Q: What does r2SCAN + SOC give for electron transport in kyawthuite (bismuth antimonate)?
A: The maximum power factor divided by relaxation time at room temperature is 7.0 ×10¹⁰ W/(m K² s), the maximum power factor divided by relaxation time at 600 K is 16 ×10¹⁰ W/(m K² s) and the maximum power factor divided by relaxation time at 900 K is 25 ×10¹⁰ W/(m K² s).

Task: estimate the r2SCAN + SOC result for holes in RbTl(SO4)2 (R32).
Answer: maximum power factor divided by relaxation time at room temperature 9.5 ×10¹⁰ W/(m K² s), maximum power factor divided by relaxation time at 600 K 15 ×10¹⁰ W/(m K² s) and maximum power factor divided by relaxation time at 900 K 16 ×10¹⁰ W/(m K² s)

Task: estimate the HSE06 + SOC result for holes in LiLa4AuO8 (lithium lanthanum gold oxide) (Cmmm) (remark: The holes are so heavy that they may hop rather than move in bands, which the calculation assumes).
Answer: maximum power factor divided by relaxation time at room temperature 12 ×10¹⁰ W/(m K² s), maximum power factor divided by relaxation time at 600 K 22 ×10¹⁰ W/(m K² s) and maximum power factor divided by relaxation time at 900 K 25 ×10¹⁰ W/(m K² s)

Task: estimate the HSE06 + SOC result for holes in ScAgGe (scandium silver germanide) (P-62m).
Answer: maximum power factor divided by relaxation time at room temperature 7.3 ×10¹⁰ W/(m K² s), maximum power factor divided by relaxation time at 600 K 14 ×10¹⁰ W/(m K² s) and maximum power factor divided by relaxation time at 900 K 20 ×10¹⁰ W/(m K² s)

Task: estimate the r2SCAN + SOC result for holes in Tl3ScF6 (Fm-3m).
Answer: maximum power factor divided by relaxation time at room temperature 18 ×10¹⁰ W/(m K² s), maximum power factor divided by relaxation time at 600 K 31 ×10¹⁰ W/(m K² s) and maximum power factor divided by relaxation time at 900 K 33 ×10¹⁰ W/(m K² s)

Q: What does HSE06 + SOC give for electron transport in R-niobium(V) oxide (C2/m)?
A: The maximum power factor divided by relaxation time at room temperature is 4.3 ×10¹⁰ W/(m K² s), the maximum power factor divided by relaxation time at 600 K is 15 ×10¹⁰ W/(m K² s) and the maximum power factor divided by relaxation time at 900 K is 28 ×10¹⁰ W/(m K² s).

Task: estimate the HSE06 + SOC result for holes in SrZnSi (strontium zinc silicide) (P63/mmc).
Answer: maximum power factor divided by relaxation time at room temperature 2.4 ×10¹⁰ W/(m K² s), maximum power factor divided by relaxation time at 600 K 7.3 ×10¹⁰ W/(m K² s) and maximum power factor divided by relaxation time at 900 K 16 ×10¹⁰ W/(m K² s)

Task: estimate the HSE06 + SOC result for electron transport in Cs2PtC2 (cesium platinum carbide) (P-3m1).
Answer: maximum power factor divided by relaxation time at room temperature 17 ×10¹⁰ W/(m K² s), maximum power factor divided by relaxation time at 600 K 43 ×10¹⁰ W/(m K² s) and maximum power factor divided by relaxation time at 900 K 67 ×10¹⁰ W/(m K² s)